Calculations on Pd6In2P [P-62m, No. 189] with DFT (r2SCAN) yield a main component V_zz of the EFG tensor at In of 9.18 ×10²¹ V/m², an EFG asymmetry (In) of 0.00, a modulus of the indium nuclear quadrupole coupling e²Qq/h of 171 MHz, a highest zero-field quadrupole resonance frequency of the In nuclei of 28.6 MHz, a main component V_zz of the EFG tensor at P of -0.28 ×10²¹ V/m² and an EFG asymmetry (P) of 0.00.